Q: What does r²SCAN+DMFT at 600 K with no U on the anions, paramagnetic give for BiReO4 [Cmcm]?
A: The energy of the lowest-lying plasmon mode within DMFT (polarisation-averaged or polarised along the best-conducting direction) is 1.93 eV.